Simulation summary

r2SCAN predicts that Rh₄BaAs₁₂ [Im3̄, cubic] has a formation energy per atom of -0.57 eV per atom.
r2SCAN gives Al₂CuCa [Cmcm, orthorhombic] a formation energy per atom of -0.37 eV per atom.
r2SCAN+D3(BJ)-ATM gives TiHfCN [P3m1, trigonal] a formation energy per atom of -0.93 eV per atom.
PET-OMAD-S+D3(BJ) (machine-learned potential) predicts that ordered Sc₀.₅Ga₀.₅YN₂ [R3̄m, rhombohedral] has a formation energy per atom of -1.57 eV per atom.
r2SCAN predicts that fcc Ge has a formation energy per atom of 0.58 eV per atom.
PBEsol gives LaCsGeS₄ [P2₁, monoclinic] a formation energy per atom of -1.36 eV per atom.
r2SCAN predicts that LiB₁₃C₂ [Imma, orthorhombic] has a formation energy per atom of -0.20 eV per atom.
PBE gives Pb3CdTe4 [R-3m] (remark: doubtful: it includes the strain energy of another functional's geometry) a formation energy per atom of -0.36 eV per atom.